Simulation summary

[DFT (r2SCAN)] LiCu6Al6 (space group Immm): hyperbolic window width = 0.00 eV, mean ε2 over 800–2500 nm (interband only, no Drude term) = 59